Computed values

CaB3C in P4/mbm | r2SCAN meta-GGA | net moment per formula unit 0.00 μB
D022 VPt3 in I4/mmm | MS2 | net moment per formula unit 1.03 μB
TaW2Pt in P4/nmm | revTPSS | net moment per formula unit 0.00 μB
CeRu6B4 in P-6 | r2SCAN meta-GGA | net moment per formula unit 0.00 μB
Y7Sc2P in R-3m | r2SCAN meta-GGA | net moment per formula unit 0.00 μB
Y3Hf5N9 in Cm | r2SCAN meta-GGA | net moment per formula unit 0.00 μB
CsRaI3 in Pnma | DFT (PBE) | net moment per formula unit 0.00 μB
Li7Ba2Zn in I4/mmm | r2SCAN meta-GGA | net moment per formula unit 0.32 μB
PaNi2H6 in P6/mmm | r2SCAN meta-GGA | net moment per formula unit 1.47 μB
CuFeSiS4 in I-4 | r2SCAN meta-GGA | net moment per formula unit 0.00 μB
MgRhSn2 in C2/m | r2SCAN meta-GGA | net moment per formula unit 0.00 μB
LaVO4 in I41/a | HSE06 hybrid DFT | net moment per formula unit 0.00 μB
MnGeAs2 in I-42d | revPBE+D3 (remark: in its own antiferromagnetic order) | net moment per formula unit 0.00 μB
K2NiF4-type potassium tetrafluorocobaltate(II) | r2SCAN+rVV10 | net moment per formula unit 0.00 μB
Sc2FeAlO6 in Fm-3m | DFT (PBE) (remark: another spin order may be lower) | net moment per formula unit 1.00 μB
GdV2O4 in Pnma | r2SCAN+rVV10 | net moment per formula unit 0.00 μB
Ba2NiO3 in Cmcm | PBE+U | net moment per formula unit 0.00 μB
Ca3LaFe8 in P-4m2 | DFT (PBE) (remark: another spin order may be lower) | net moment per formula unit 13.51 μB
MnAsO4·H2O in C2/c | r2SCAN+rVV10 | net moment per formula unit 0.00 μB
CaTh2Ni2 in P-6m2 | r2SCAN meta-GGA | net moment per formula unit 0.48 μB
RbAlO2 in I-42d | r2SCAN meta-GGA | net moment per formula unit 0.00 μB
MnAl2Si in P42/mnm | r2SCAN meta-GGA | net moment per formula unit 0.00 μB
B2 LaIn | r2SCAN+rVV10 | net moment per formula unit 0.00 μB
CsCl-type LuCd | r2SCAN meta-GGA | net moment per formula unit 0.00 μB